First-principles data

Compound	Symmetry	Case	Functional	Remark	Result
orthorhombic CdSnSCl2	Cmcm, no. 63	-	DFT-LDA	without LO-TO splitting	highest optical phonon frequency at Γ 343 cm⁻¹
hexagonal RbCd(CO3)F	P-6c2, no. 188	-	r²SCAN	-	C11 74.3 GPa; C12 33.7 GPa; C13 32.3 GPa; C33 94.8 GPa; C44 14.9 GPa
orthorhombic Sc7Au2S2	Imm2, no. 44	-	r²SCAN	-	dNN(Sc–S) 2.67 Å; dNN(Sc–Au) 2.69 Å
TaPt2Al5	I4/mmm	on the lattice of TaNi2Al5	AM05	-	density of states within about 0.2 eV of the Fermi energy 0.388 states/eV per atom
orthorhombic K2NaGaAs2	Ibam, no. 72	p-type conduction	HSE06 + spin-orbit coupling	-	thermoelectric power (TEP) at room temperature with doping of 1e+18 per cubic centimetre 557 μV K⁻¹; thermoelectric power (TEP) at room temperature with doping of 1e+19 per cubic centimetre 360 μV K⁻¹; thermoelectric power (TEP) at room temperature with doping of 1e+20 per cubic centimetre 176 μV K⁻¹; thermoelectric power (TEP) at room temperature with doping of 1e+21 per cubic centimetre 72 μV K⁻¹
monoclinic AgInAl4Se8	C2, no. 5	-	r2SCAN+rVV10	-	dNN(Al–Se) 2.35 Å; dNN(Ag–Se) 2.61 Å; dNN(In–Se) 2.61 Å
HfCoPdIn	P-43m	-	GGA-PBEsol	doubtful	magnetization M 0.19 μB/atom
orthorhombic LiNiU2S5	Cmc21, no. 36	-	r²SCAN	-	absolute local spin moment on Ni including SOC 0.92 Bohr magnetons; absolute local spin moment on U including SOC 1.93 Bohr magnetons